Calculated properties

| Formula | Space group | Method | Mean altermagnetic splitting in HSE06 [eV] |
|---|---|---|---|
| MnCrSbO6 | P-421m | a test of r2SCAN+U's magnetic order (no splitting calculated) | 0.000 |
| CrTiCl4 | C2/c | a study of an altermagnet's splitting in HSE06 (with r2SCAN+U+rVV10's k-mesh correction) | 0.023 |
| K2CuMnCl6 | Pbam | a test of r2SCAN+rVV10's magnetic order (no splitting calculated) | 0.000 |
| La3RuO4N2 | Pc | a test of r2SCAN's magnetic order (no splitting calculated) | 0.000 |